Crystal & Symmetry & Case & Method & Maximum power factor divided by relaxation time at room temperature [×10¹⁰ W/(m K² s)] & Maximum power factor divided by relaxation time at 600 K [×10¹⁰ W/(m K² s)] & Maximum power factor divided by relaxation time at 900 K [×10¹⁰ W/(m K² s)] \\
\hline
Ag$_2$HgSiSe$_4$ & I$\bar{4}$2m & positive charge carriers (holes) & HSE06 with spin–orbit coupling & 14 & 39 & 59 \\
YMoN3 & P21/m & electrons & HSE06 with spin–orbit coupling & 3.9 & 10 & 17 \\
Mg$_5$ZnO$_6$ & C2/m & conduction electrons & r²SCAN with spin–orbit coupling & 2.5 & 6.8 & 12 \\
IrAsSe & Pca2$_1$ & positive charge carriers (holes) & r²SCAN with spin–orbit coupling & 23 & 46 & 62 \\
MgHg2CdS4 & I-42m & electrons & HSE06 with spin–orbit coupling & 1.6 & 4.5 & 8.0 \\
Cu2AlBSe4 & I-4 & holes & HSE06 with spin–orbit coupling & 11 & 37 & 59 \\
SnP2S6 & R3 & holes & HSE06 with spin–orbit coupling & 19 & 43 & 53 \\
Zr$_3$O$_3$N$_2$ & Cm & conduction electrons & HSE06 with spin–orbit coupling & 8.8 & 26 & 43 \\